At the PET-OMAD-S (machine-learned potential) level, Al3PSb2 [I-4m2, no. 119] shows a unit cell volume (12 atoms) of 310.8 Å³.